r²SCAN gives SrPdCuAl5 (space group Imm2, #44) a hull distance of 0.0 meV atom⁻¹, a cohesion energy of 3.96 eV per atom, a DOS at E_F of 0.25 per eV per atom, an unrenormalized Sommerfeld coefficient γ_0 of 4.80 mJ/(mol K²) and a theoretical density of 4.43 g/cc.
r²SCAN gives Nb6VGa (space group Pm-3) a hull distance of 12 meV atom⁻¹, a cohesion energy of 5.90 eV per atom, a DOS at E_F of 0.83 per eV per atom, an unrenormalized Sommerfeld coefficient γ_0 of 15.60 mJ/(mol K²) and a theoretical density of 8.17 g/cc.
r²SCAN gives Au2Ge2Bi (space group I4/mmm, #139) a hull distance of 172 meV atom⁻¹, a cohesion energy of 3.21 eV per atom, a DOS at E_F of 0.34 per eV per atom, an unrenormalized Sommerfeld coefficient γ_0 of 4.05 mJ/(mol K²), a theoretical density of 11.67 g/cc and a spin-orbit-corrected formation energy per atom of 0.167 eV per atom.
r²SCAN gives Ni4GaSi (space group Pmc2_1, #26) a hull distance of 0.0 meV atom⁻¹, a cohesion energy of 4.79 eV per atom, a DOS at E_F of 0.34 per eV per atom, an unrenormalized Sommerfeld coefficient γ_0 of 4.86 mJ/(mol K²) and a theoretical density of 8.36 g/cc.
Experiment gives BaTaS3 (hexagonal, BaVS3 type, P63/mmc) a density of 5.8 g/cm³. r²SCAN predicts that BaTaS3 (space group Pnma) has a hull distance of 76 meV atom⁻¹, a cohesion energy of 5.46 eV per atom, a DOS at E_F of 0.29 per eV per atom, an unrenormalized Sommerfeld coefficient γ_0 of 3.45 mJ/(mol K²), a theoretical density of 6.01 g/cc and a spin-orbit-corrected formation energy per atom of -1.692 eV per atom.
r²SCAN gives CaCu4Ag (space group F-43m, #216) a hull distance of 24 meV atom⁻¹, a cohesion energy of 3.53 eV per atom, a DOS at E_F of 0.45 per eV per atom, an unrenormalized Sommerfeld coefficient γ_0 of 6.36 mJ/(mol K²) and a theoretical density of 7.44 g/cc.
r²SCAN predicts that CaRh3Sn6 (space group Cmcm) has a hull distance of 53 meV atom⁻¹, a cohesion energy of 4.28 eV per atom, a DOS at E_F of 0.33 per eV per atom, an unrenormalized Sommerfeld coefficient γ_0 of 7.7 mJ/(mol K²), a theoretical density of 7.83 g/cc and a spin-orbit-corrected formation energy per atom of -0.478 eV per atom.
r²SCAN predicts that Sc2Rh5InSi2 (space group P4/mbm, #127) has a hull distance of 4 meV atom⁻¹, a cohesion energy of 5.70 eV per atom, a DOS at E_F of 0.36 per eV per atom, an unrenormalized Sommerfeld coefficient γ_0 of 8.4 mJ/(mol K²) and a theoretical density of 8.27 g/cc.